Computed values

With DFT (r2SCAN), we obtain for YCoB<sub>4</sub> [Pbam, No. 55] an atomic volume of 9.5 Å³/atom.
Calculations on B<sub>2</sub>SbAs [P-4m2, No. 115] with DFT-PBEsol yield an atomic volume of 15.7 Å³/atom.